Simulation summary

Rb₂LiScCl₆ (Fm3̄m, No. 225) by r2SCAN+SOC → k-linear conduction-band spin-splitting coefficient 0.00 eV Å